MgIn₂Se₂S₂ (space group R3̄m) | r2SCAN+rVV10 | S quadrupolar coupling magnitude: 20.0 MHz | highest NQR transition frequency for S: 10.0 MHz
C₈H₈Br₂CoN₂S₂ (space group C2/c) | r2SCAN+rVV10 | Co quadrupolar coupling magnitude: 55.6 MHz | highest NQR transition frequency for Co: 10.9 MHz | electric field gradient V_zz at S: 17.6 ×10²¹ V/m² | S quadrupolar asymmetry parameter η_Q: 0.46 | S quadrupolar coupling magnitude: 29.6 MHz | highest NQR transition frequency for S: 15.3 MHz
C₄H₂₀FO₄P (space group I4₁/a) | r2SCAN+rVV10 | O quadrupolar coupling magnitude: 7.76 MHz | highest NQR transition frequency for O: 2.11 MHz | electric field gradient V_zz at F: -4.20 ×10²¹ V/m² | F quadrupolar asymmetry parameter η_Q: 0.00
MgHf₃N (space group Cmcm) | r²SCAN | N quadrupolar coupling magnitude: 0.451 MHz | highest NQR transition frequency for N: 0.344 MHz